crystal & space group & method & result \\
\hline
PSe & #12 & HSE06 & theoretical smallest valence-to-conduction band separation at the same k-point 2.24 eV; theoretical band gap in the presence of spin-orbit coupling 1.81 eV \\
RhPb₄Sb₃O₁₃ & #160 & HSE06 & theoretical smallest valence-to-conduction band separation at the same k-point 1.38 eV; theoretical band gap in the presence of spin-orbit coupling 1.20 eV; theoretical SOC-corrected minimum direct gap 1.22 eV \\